{"compound": "Ca2ZnO3", "space_group": "Immm", "method": "AFQMC", "cohesive energy of the solid [eV per atom]": 4.836}
{"compound": "Na2SeI6", "space_group": "R-3", "method": "r²SCAN+rVV10", "cohesive energy of the solid [eV per atom]": 2.14, "density ρ [g/cm^3]": 4.53, "formation energy per atom including spin-orbit coupling [eV per atom]": -0.612}
{"compound": "Li2BiNpTe4", "space_group": "P2/m", "method": "r²SCAN+rVV10", "cohesive energy of the solid [eV per atom]": 3.53, "density ρ [g/cm^3]": 6.79, "formation energy per atom including spin-orbit coupling [eV per atom]": -0.880}